{"formula": "Fe5B6", "sg": "Cmmm", "xc": "the RPA on the volume (on r²SCAN's orbitals)", "V_RPA [Å3/atom]": 8.01}
{"formula": "half-Heusler LiMgP", "sg": "F-43m", "xc": "the RPA on the volume (on r²SCAN's orbitals)", "V_RPA [Å3/atom]": 17.69}
{"formula": "ZnWN2", "sg": "R3m", "xc": "the RPA on the volume (on r²SCAN's orbitals)", "V_RPA [Å3/atom]": 10.51}